r2SCAN run on Co6Ge2Si (Amm2) finished: logarithmic volume derivative of the magnetic moment = 1.07, B = 191 GPa
r²SCAN+rVV10 run on Ti₀.₅₁W₀.₂₂Si₀.₁₅Nb₀.₁₂O₂.₂₈ glass (remark: a learned potential made the glass) finished: amorphous limit of thermal conductivity (Cahill–Pohl) at 300 K = 0.92 W/m-K, high-T Cahill-Watson-Pohl minimum thermal conductivity = 1.0 W/m-K, speed of sound (longitudinal) = 4.92 km/s, transverse sound speed cT = 2.69 km/s
r2SCAN run on NbNiRuZn (I-4m2) finished: L* value = 82, CIELAB a* (+ red, − green) = -1, CIELAB b* (+ yellow, − blue) = 3, C* value in CIELAB color space = 4
r2SCAN run on Dy₃BeCrS₇ (P6₃), at 300 K finished: frequency at 50% cumulative lattice thermal conductivity = 38 cm^-1, frequency at 90% cumulative lattice thermal conductivity = 156 cm^-1
r²SCAN+rVV10 run on Bi₄Se₅S (C2/m) finished: atomic volume = 29.7 Å3/atom
vdW-DF3-opt2 run on HfTiSe2Te2 (P3m1), P substituting for Te (site 2 of 4), 1 in 12 finished: density of states N(E) averaged over approximately EF ± 0.4 eV = 0.357 states/eV per atom
r²SCAN + spin-orbit coupling run on NaHg₂O₂I (P6₂22) finished: relaxation-time-normalized electrical conductivity of the undoped crystal parallel to the a axis at 900 K = 0.00040 ×10¹⁸ per Ω m s, σc/τ (undoped, 900 K) = 0.00013 ×10¹⁸ per Ω m s
r²SCAN+rVV10 run on HfSn₂S₃Se₃ (R3) finished: average electron effective mass = 0.49 m_0
r²SCAN+U+rVV10 run on KSr₃Cu₄Cl₁₂ (R32) finished: unscreened plasma frequency = 0.25 eV, rms Fermi velocity ⟨v_F²⟩^(1/2) = 0.29 ×10⁵ m/s, product of electrical resistivity ρ and carrier mean free path λ = 262 ×10⁻¹⁶ Ω m², lowest free-carrier plasma energy = 0.17 eV, Drude plasma energy (maximum over directions) = 0.28 eV, product of bulk resistivity and mean free path (ρ0λ) along the optimal axis = 216 ×10⁻¹⁶ Ω m²
PBEsol run on ZrGaCd₂ (I4/mmm), on the lattice of ZrGaTl2 finished: softest optical mode frequency at q = 0 (negative if unstable) = 66.01 cm^-1
PET-OMat-S (machine-learned potential) run on Sc₂TeSeH₂ (P-6m2) finished: elastic stiffness constant C44 = 57.75 GPa, VRH Poisson's ratio = 0.200, speed of sound (longitudinal, polycrystalline) = 5.344 km/s, transverse elastic wave velocity in the polycrystal = 3.274 km/s, Debye temperature from elastic wave velocities = 432.7 K
r²SCAN+rVV10 run on Sb₂Te₃(001) surface (C2/m), terminated by 2 Te, with Sb beneath, from the bulk band edges finished: VBM depth below vacuum = 4.89 eV
r²SCAN+U run on K₃NaFe₂O₈ (P-3m1) finished: enthalpy of formation = -1.39 eV per atom
HSE06 + spin-orbit coupling run on BaTa6O16 (Amm2), electrons finished: highest power factor normalised by the relaxation time at 300 K = 10 ×10¹⁰ W/(m K² s), highest power factor normalised by the relaxation time at 600 K = 24 ×10¹⁰ W/(m K² s), highest power factor normalised by the relaxation time at 900 K = 40 ×10¹⁰ W/(m K² s)
r2SCAN run on La₄Co₃Ni (Pmm2) finished: La 5d PDOS at EF (states/eV/La atom) = 0.63, La 4f PDOS at EF (states/eV/La atom) = 0.059, Co 3d PDOS at EF (states/eV/Co atom) = 0.40, Ni 3d PDOS at EF (states/eV/Ni atom) = 0.32
LDA run on Cu₂InCoSe₄ (I-42m) (remark: doubtful: it includes the strain energy of another functional's geometry) finished: enthalpy of formation = -0.20 eV per atom